At the EV93 level, Al5 Co2 Cu1 Pt1 Ru1 [Cm] (-3% strain applied along the [010] axis) shows a calculated bandgap of 0.00 eV.

At the HSE06 level, Hg1 Te3 Zn2 [Cc] shows a calculated bandgap of 1.44 eV.

According to r2SCAN, Bi1 Co1 Sn4 [C2/c] has a calculated bandgap of 0.00 eV.

According to GW (G0W0@HSE06), Br1 Cl1 N1 [P1̄] has a calculated bandgap of 5.06 eV.

At the r2SCAN level, Ag3InBr2F6 [C2/m] shows a calculated bandgap of 0.00 eV.

According to OFR2, Cd2 Cs2 O1 Se2 [C2/m] has a calculated bandgap of 1.70 eV.

At the r2SCAN level, Nb1 S1 [P6̄m2] (biaxially strained by +2.25% in the (0001) plane, cell otherwise fixed) shows a calculated bandgap of 0.00 eV.

At the HSE06 level, Li1 O9 Pu2 Rb3 [P3̄m1] shows a calculated bandgap of 2.70 eV.

According to HSE06, Am2 O6 Ta1 Y1 [P2₁/c] has a calculated bandgap of 1.63 eV.

According to r2SCAN, Au1 Ba1 Ga1 [P6₃/mmc] has a calculated bandgap of 0.00 eV.

At the HSE06 level, Ca2 Cd1 Cl8 Pb1 [P2/m] shows a calculated bandgap of 4.97 eV.

At the r2SCAN level, Ge1 Ru2 [Pnma] shows a calculated bandgap of 0.00 eV.

According to HSE06, C₁₄H₁₀O₄S₂ [C2/c] has a calculated bandgap of 3.25 eV.

According to HSE06, BaSrRhO3 [C2/m] has a calculated bandgap of 0.00 eV.

At the HSE06 level, Ce1 Li1 O12 P4 [C2/c] shows a calculated bandgap of 4.84 eV.

At the HSE06 level, Ag1 Cs2 I6 Y1 [Fm3̄m] shows a calculated bandgap of 3.68 eV.